Computed values

r²SCAN run on Mg2RuPt9 in P4/mmm, No. 123 finished: energy above hull (E_hull) = 16 meV atom⁻¹, cohesive energy = 5.49 eV per atom, DOS at the Fermi level = 0.71 per eV per atom, band value of the electronic specific heat coefficient = 20.0 mJ/(mol K²), D_calc = 17.41 g/cc, formation energy with SOC = -0.397 eV per atom
r²SCAN run on Zr4Os2C in Fd-3m finished: energy above hull (E_hull) = 97 meV atom⁻¹, cohesive energy = 7.24 eV per atom, DOS at the Fermi level = 0.58 per eV per atom, band value of the electronic specific heat coefficient = 9.59 mJ/(mol K²), D_calc = 10.4 g/cc, formation energy with SOC = -0.580 eV per atom
r²SCAN run on ZrN in P63/mmc, No. 194 finished: energy above hull (E_hull) = 59 meV atom⁻¹, cohesive energy = 7.13 eV per atom, DOS at the Fermi level = 0.25 per eV per atom, band value of the electronic specific heat coefficient = 1.18 mJ/(mol K²), D_calc = 7.25 g/cc; vs experimental value: ZrN (Fm-3m): Sommerfeld coefficient 2.66 mJ/(mol K²) (nearly stoichiometric composition); ZrN (NaCl type, Fm-3m): cohesive energy 7.25 eV per atom; ZrN (fcc, Fm-3m): density 7.09 g/cm³
r²SCAN run on Sc2Ni2Bi in P4/mbm finished: energy above hull (E_hull) = 145 meV atom⁻¹, cohesive energy = 4.42 eV per atom, DOS at the Fermi level = 0.66 per eV per atom, band value of the electronic specific heat coefficient = 7.75 mJ/(mol K²), D_calc = 7.86 g/cc, formation energy with SOC = -0.462 eV per atom
r²SCAN run on Rh2IrZn5 in I4/mmm, No. 139 finished: energy above hull (E_hull) = 16 meV atom⁻¹, cohesive energy = 3.55 eV per atom, DOS at the Fermi level = 0.30 per eV per atom, band value of the electronic specific heat coefficient = 5.60 mJ/(mol K²), D_calc = 11.23 g/cc, formation energy with SOC = -0.368 eV per atom
r2SCAN+rVV10 run on NaNiPaTe3 in P21/m, No. 11 finished: energy above hull (E_hull) = 69 meV atom⁻¹, cohesive energy = 4.21 eV per atom, DOS at the Fermi level = 0.30 per eV per atom, band value of the electronic specific heat coefficient = 4.32 mJ/(mol K²), D_calc = 6.73 g/cc, formation energy with SOC = -0.820 eV per atom
r²SCAN run on V2RhPd8 in C2/m finished: energy above hull (E_hull) = 81 meV atom⁻¹, cohesive energy = 4.50 eV per atom, DOS at the Fermi level = 0.77 per eV per atom, band value of the electronic specific heat coefficient = 19.9 mJ/(mol K²), D_calc = 10.95 g/cc
r2SCAN+U+rVV10 run on Rb3Cu2NiBr8 in P21/m, No. 11 finished: energy above hull (E_hull) = 58 meV atom⁻¹, DOS at the Fermi level = 0.30 per eV per atom, band value of the electronic specific heat coefficient = 9.9 mJ/(mol K²), D_calc = 4.20 g/cc
r²SCAN run on Y6Ag16Al7 in Fm-3m, No. 225 finished: energy above hull (E_hull) = 3 meV atom⁻¹, cohesive energy = 3.65 eV per atom, DOS at the Fermi level = 0.44 per eV per atom, band value of the electronic specific heat coefficient = 30.2 mJ/(mol K²), D_calc = 7.27 g/cc
r²SCAN run on HfAgIn in Cmcm, No. 63 finished: energy above hull (E_hull) = 49 meV atom⁻¹, cohesive energy = 4.00 eV per atom, DOS at the Fermi level = 0.38 per eV per atom, band value of the electronic specific heat coefficient = 2.67 mJ/(mol K²), D_calc = 11.15 g/cc, formation energy with SOC = -0.124 eV per atom
r²SCAN run on ScIr4Al3 in P4/mmm, No. 123 finished: energy above hull (E_hull) = 0.0 meV atom⁻¹, cohesive energy = 6.48 eV per atom, DOS at the Fermi level = 0.18 per eV per atom, band value of the electronic specific heat coefficient = 3.36 mJ/(mol K²), D_calc = 13.13 g/cc, formation energy with SOC = -1.041 eV per atom
r²SCAN run on Zr4NiGa3 in Pmm2 finished: energy above hull (E_hull) = 61 meV atom⁻¹, cohesive energy = 5.09 eV per atom, DOS at the Fermi level = 0.76 per eV per atom, band value of the electronic specific heat coefficient = 14.40 mJ/(mol K²), D_calc = 7.04 g/cc
r²SCAN run on La2MgNi3Ga4 in P-4m2, No. 115 finished: energy above hull (E_hull) = 74 meV atom⁻¹, cohesive energy = 4.00 eV per atom, DOS at the Fermi level = 0.68 per eV per atom, band value of the electronic specific heat coefficient = 16.1 mJ/(mol K²), D_calc = 6.77 g/cc
r²SCAN run on CuOsO4 in P2/c, No. 13 finished: energy above hull (E_hull) = 16 meV atom⁻¹, cohesive energy = 4.86 eV per atom, DOS at the Fermi level = 0.31 per eV per atom, band value of the electronic specific heat coefficient = 4.44 mJ/(mol K²), D_calc = 8.40 g/cc, formation energy with SOC = -0.969 eV per atom
r²SCAN run on NiCo2MnTe6 in R3, No. 146 finished: energy above hull (E_hull) = 110 meV atom⁻¹, cohesive energy = 3.26 eV per atom, DOS at the Fermi level = 0.37 per eV per atom, band value of the electronic specific heat coefficient = 8.8 mJ/(mol K²), D_calc = 7.41 g/cc, formation energy with SOC = -0.159 eV per atom
r2SCAN+U run on Sr3Co2O6 in C2, No. 5 finished: energy above hull (E_hull) = 38 meV atom⁻¹, DOS at the Fermi level = 0.07 per eV per atom, band value of the electronic specific heat coefficient = 1.8 mJ/(mol K²), D_calc = 5.38 g/cc